Q: What does PBEsol give for the Ga4Sc3 (110) surface in Immm?
A: The surface energy is 1.31 J/m².

Task: estimate the PBEsol result for the (100) surface of Ti2ZnAl3 in Cmmm (5.8 Å film).
Answer: surface energy 1.99 J/m²

Task: estimate the PBEsol result for the C54 titanium disilicide (311) surface.
Answer: surface energy 2.00 J/m²

Task: estimate the r2SCAN result for the (031) surface of SrFe2OS2 in Pmmn.
Answer: surface energy 0.66 J/m²

Q: What does PBEsol give for the Mn6OsTc (0001) surface in P-6m2 (spin-restricted)?
A: The surface energy is 2.96 J/m².

Task: estimate the r2SCAN result for the (110) surface of HfFeAl in Cmcm.
Answer: surface energy 2.26 J/m²

Q: What does r2SCAN give for the CoNiPt (100) surface in Ama2?
A: The surface energy is 1.87 J/m².

Q: What does r2SCAN give for the CoRu3Sb9Te3 (01-12) surface in R-3 (spin-restricted) (remark: may be polar)?
A: The surface energy is 0.96 J/m².

Task: estimate the r2SCAN result for the chromium diboride (20-23) surface in P63/mmc (spin-restricted).
Answer: surface energy 3.10 J/m²

Q: What does r2SCAN give for the magnesium orthosilicate (100) surface in Fd-3m?
A: The surface energy is 1.64 J/m².

Q: What does rev-vdW-DF2 give for the (0001) surface of Mg2RuIn in P63/mmc (12.5 Å film) (remark: doubtful: it includes the strain energy of another functional's geometry)?
A: The surface energy is 1.08 J/m².

Task: estimate the HISS+SOC result for the Ba3Lu2O6 (101) surface in I4/mmm (8.4 Å thick layer) (remark: doubtful: it includes the strain energy of another functional's geometry).
Answer: surface energy 0.72 J/m²

Q: What does r2SCAN give for the Th2Y (21-30) surface in P6/mmm?
A: The surface energy is 1.25 J/m².

Q: What does MACE-MPA-0 (machine-learned potential) give for the (100) surface of IrAlO4 in Cmmm (9.3 Å film)?
A: The surface energy is 1.60 J/m².

Task: estimate the MACE-MPA-0 (machine-learned potential) result for the (100) surface of BaCoNiP2 in I-4m2 (3.8 Å film).
Answer: surface energy 0.94 J/m²

Task: estimate the r²SCAN+rVV10 result for the (213) surface of Cu3AsTe4 in I-42m.
Answer: surface energy 0.48 J/m²